Simulation summary

According to WC, sodium tin antimonide (NaSnSb) in P4/nmm has a volume of the conventional unit cell (Z = 2) of 194.9 Å³.
According to PET-MAD-S 1.6 (machine-learned potential), Ga3AlBAs5 in R3m has a volume of the conventional unit cell (hexagonal axes, Z = 3) of 628.3 Å³.
According to MACE-MPA-0 (machine-learned potential), hafnium molybdenum nitride (HfMoN₂) in P6̄ has a volume of the conventional unit cell of 138.8 Å³ and a number of formula units Z of 3.
According to r²SCAN, Hf₄AlC₂Te in P6̄m2 has a volume of the conventional unit cell (Z = 1) of 135.9 Å³ and a volume per atom of 16.99 Å³.
According to PET-MAD-S 1.6+D3(BJ) (machine-learned potential), RbOH in Cmcm has a volume of the conventional unit cell of 194.5 Å³ and a number of atoms in the cell of 12.
At the r²SCAN level, thallium lead silicide (Tl₅PbSi₃) in C2/c shows a volume of the conventional unit cell (144 atoms) of 3898 Å³ and a volume per atom of 27.07 Å³.
According to r2SCAN+rVV10, Rh₂Si₂Se in P2₁/c has a volume of the conventional unit cell (20 atoms) of 339.2 Å³.
At the r2SCAN+D3(BJ)-ATM level, barium zirconium sulfide (BaZrS₃) in R3̄c shows a volume of the conventional unit cell (hexagonal axes) of 747.9 Å³ and a number of formula units Z of 6.
According to r2SCAN+rVV10, gold molybdenum sulfide (Au₂MoS₄) in P2₁/m has a volume of the conventional unit cell of 577.9 Å³ and a number of formula units Z of 4.
According to r²SCAN, cadmium arsenide (CdAs₂) in I4₁22 has a volume of the conventional unit cell (12 atoms) of 305.4 Å³.
At the rev-vdW-DF2 level, Sn2Ge2S3Se3 in C2/m shows a volume of the conventional unit cell (20 atoms) of 462.5 Å³.
According to vdW-DF3-opt1, ReSTe in F4̄3m has a volume of the conventional unit cell (Z = 16) of 1024 Å³ and a volume per atom of 21.33 Å³.